{"formula": "Ni74.75Al25.25 (Pm-3m, Cu3Au type, zero field, fit with spin-fluctuation term)", "source": "measured", "Sommerfeld coefficient [×10⁻⁴ k_B/K per atom]": 10.01}
{"formula": "Al62Cu25.5Fe12.5 (icosahedral quasicrystal, Mackay-type)", "source": "measured", "Sommerfeld coefficient [×10⁻⁴ k_B/K per atom]": 0.5}
{"formula": "Al62Cu25.5Fe12.5 (icosahedral quasicrystal, Mackay-type)", "source": "measured", "Sommerfeld coefficient [×10⁻⁴ k_B/K per atom]": 0.4}
{"formula": "Pd80Si20 (amorphous)", "source": "measured", "Sommerfeld coefficient [×10⁻⁴ k_B/K per atom]": 1.55}
{"formula": "Zr75Rh25 (amorphous)", "source": "measured", "Sommerfeld coefficient [×10⁻⁴ k_B/K per atom]": 6.5}
{"formula": "Ni73.75Al26.25 (Pm-3m, Cu3Au type, zero field, fit with spin-fluctuation term)", "source": "measured", "Sommerfeld coefficient [×10⁻⁴ k_B/K per atom]": 7.93}
{"formula": "Zn82Sc13Mg5 (2/1 approximant)", "source": "measured", "Sommerfeld coefficient [×10⁻⁴ k_B/K per atom]": 0.51}
{"formula": "(Mo0.6Ru0.4)80P20 (amorphous)", "source": "measured", "Sommerfeld coefficient [×10⁻⁴ k_B/K per atom]": 4.9}
{"formula": "Al69Pd19Re12 (icosahedral quasicrystal)", "source": "measured", "Sommerfeld coefficient [×10⁻⁴ k_B/K per atom]": 0.34}
{"formula": "Mo50.4Ru33.6B16 (amorphous, metallic glass)", "source": "measured", "Sommerfeld coefficient [×10⁻⁴ k_B/K per atom]": 3.7}
{"formula": "Nb35Ta35Ti15Zr15 (Im-3m)", "source": "measured", "Sommerfeld coefficient [×10⁻⁴ k_B/K per atom]": 11.2}
{"formula": "Ni75Al25 (Pm-3m, Cu3Au type, zero field, fit with spin-fluctuation term)", "source": "measured", "Sommerfeld coefficient [×10⁻⁴ k_B/K per atom]": 10.74}